DFT results

MACE-MPA-0 (machine-learned potential) run on tetragonal Sn₄CuTi [P4/mcc] finished: unit cell volume (Z = 2) = 256.7 Å³, volume per atom = 21.39 Å³